formula	symmetry	theory	remark	magnetization M [μ_B/atom]
tetragonal Mn5B2Sn	I4/mcm, No. 140	SCAN+rVV10	-	1.36
orthorhombic MnIn2TeO8	Cmmm, No. 65	r²SCAN+U	-	0.00
orthorhombic KRbCrH5	Pmmm, No. 47	DFT (r2SCAN)	not the ground state	0.38
triclinic C12H20N2NiO12	P-1, No. 2	r²SCAN+U+rVV10	-	0.04
K3U2Se6	R-3c	r²SCAN+rVV10	the magnetic order is undecided	0.27
orthorhombic yttrium metaborate	Pbcn, No. 60	r²SCAN+rVV10	-	0.00
cubic Ho3ScO6	Ia-3, No. 206	r²SCAN+rVV10	4f moments left out	0.00
monoclinic C8H9F8N4NiP	C2/c, No. 15	r²SCAN+rVV10	-	0.00
tetragonal VCrRu2	P4/mmm, No. 123	BEEF-vdW	-	0.67
monoclinic Sc7Ga2Te2	C2/m, No. 12	DFT (PBEsol)	-	0.00
orthorhombic Sc6Mn2In	Immm, No. 71	DFT (r2SCAN)	-	0.00
triclinic Cs4Cr2S5	P-1, No. 2	r²SCAN+rVV10	-	0.00
SrBiVO5	P1	r²SCAN+rVV10	-	0.00
cubic Pt2In3Sn	Pn-3m, No. 224	DFT (r2SCAN)	-	0.00
trigonal Sr2LaAlGe2O9	P3m1, No. 156	DFT (r2SCAN)	-	0.00
orthorhombic Rb2YF5	Pnma, No. 62	DFT (r2SCAN)	-	0.00